compound & symmetry & case & functional & remark & magnetic moment [μB per atom] \\
\hline
ScAgS$_{2}$ & R3m, #160 & - & r2SCAN meta-GGA & - & 0.00 \\
MoS$_{2}$ & Pa$\bar{3}$, #205 & under 2 GPa & r²SCAN+rVV10+SOC & - & 0.67 \\
Rh6Sn4B & P63/mmc & - & r2SCAN meta-GGA & - & 0.00 \\
Al$_{3}$B$_{8}$ & Immm, #71 & - & r2SCAN meta-GGA & - & 0.00 \\
TcAc$_{2}$CaO$_{6}$ & P2$_{1}$/c, #14 & - & r2SCAN meta-GGA & - & 0.00 \\
Sb$_{2}$OTe$_{2}$ & R$\bar{3}$m, #166 & - & r²SCAN+D4 & - & 0.00 \\
IrPt$_{3}$O$_{8}$ & P6$_{3}$mc, #186 & - & r2SCAN meta-GGA & - & 0.00 \\
MoZr$_{5}$Ba$_{24}$O$_{36}$ & P$\bar{3}$, #147 & - & r2SCAN meta-GGA & the magnetic order is undecided & 0.03 \\
Hf2MnPt9 & P4/mmm & spins ferromagnetic & mBEEF & - & 0.39 \\
Au$_{2}$O$_{2}$F$_{6}$ & P$\bar{1}$, #2 & - & r2SCAN meta-GGA & - & 0.00 \\
V8O15 & P-1 & - & r²SCAN+U & - & 0.43 \\
NiCoSi & Pnma, #62 & (001) slab, thickness t = 3.5 Å & DFT (PBEsol) & - & 0.29 \\
Pd$_{2}$Ta$_{3}$ & I4/mmm, #139 & - & r2SCAN meta-GGA & - & 0.00 \\
WZr$_{15}$Si$_{16}$ & Cm, #8 & - & r2SCAN meta-GGA & - & 0.00 \\
SrHf2N3 & C2/m & - & r2SCAN meta-GGA & - & 0.00 \\
ScAlSi & Cmcm & - & DFT (PBEsol) & - & 0.00 \\
full-Heusler GaCo$_{2}$Zr & - & +2% (001) biaxial strain & PBEsol+SOC & - & 0.24 \\
szomolnokite (FeSO$_{4}$·H$_{2}$O) & C2/c, #15 & - & DFT (PBE) & in its own antiferromagnetic order & 0.00 \\
GaCoHfMg & F$\bar{4}$3m, #216 & lattice parameters set to MgHfRhGa values & DFT (PBEsol) & - & 0.11 \\
GdNi2O4 & Fd-3m & - & r²SCAN+U & - & 1.43 \\
NpLi$_{2}$NaBr$_{8}$ & P$\bar{1}$, #2 & - & r²SCAN+rVV10 & - & 0.00 \\
hexagonal CrH & - & - & AM05 & - & 0.00 \\
CrPd14Ga & P4/mmm & - & r2SCAN meta-GGA & - & 0.18 \\
Nb$_{3}$CdBi$_{6}$O$_{18}$ & P1, #1 & - & r2SCAN meta-GGA & - & 0.04 \\